Simulation summary

Pd7PtAg4 [P-1]; r2SCAN; E_hull 29 meV per atom; energy of cohesion 3.85 eV atom⁻¹; DOS(EF) 0.95 per eV per atom; bare electronic specific heat coefficient γ 26.8 mJ/(mol K²); mass per unit volume 12.11 g/cm³; ΔHf (incl. SOC) -0.034 eV atom⁻¹
LaPt3Sb [I4mm, tetragonal]; r2SCAN; E_hull 78 meV per atom; energy of cohesion 5.59 eV atom⁻¹; DOS(EF) 0.52 per eV per atom; bare electronic specific heat coefficient γ 6.10 mJ/(mol K²); mass per unit volume 13.37 g/cm³; ΔHf (incl. SOC) -0.850 eV atom⁻¹
EuRh2GeSi [I4mm]; r2SCAN; E_hull 0.0 meV per atom; energy of cohesion 5.31 eV atom⁻¹; DOS(EF) 0.51 per eV per atom; bare electronic specific heat coefficient γ 6.05 mJ/(mol K²); mass per unit volume 8.60 g/cm³
CaYIr4Ge4 [P4/mmm, tetragonal]; r2SCAN; E_hull 9 meV per atom; energy of cohesion 5.80 eV atom⁻¹; DOS(EF) 0.31 per eV per atom; bare electronic specific heat coefficient γ 7.4 mJ/(mol K²); mass per unit volume 11.14 g/cm³; ΔHf (incl. SOC) -0.760 eV atom⁻¹